Simulation summary

monoclinic CuMg₂V₂O₈ (P2₁/c, monoclinic) by r2SCAN+U with independent particles and r2SCAN+U's gap, at 589 nm → double refraction at 589 nm (if that is longer than the direct-gap wavelength) 0.173, refractive index n at 589 nm (below the direct band gap) 2.35
Ca3Al3N5 (P-1) by r2SCAN+rVV10 with independent particles and HSE06's gap, at 589 nm → double refraction at 589 nm (if that is longer than the direct-gap wavelength) 0.041, refractive index n at 589 nm (below the direct band gap) 2.20
orthorhombic Ga₃B₁₇N₁₈ (Amm2, orthorhombic) by r2SCAN with independent particles and HSE06's gap, at 589 nm → double refraction at 589 nm (if that is longer than the direct-gap wavelength) 0.303, refractive index n at 589 nm (below the direct band gap) 1.72